DFT results

GeIrMnZr [#216] by PBEsol (remark: doubtful) -> electron effective mass 1.48 m_e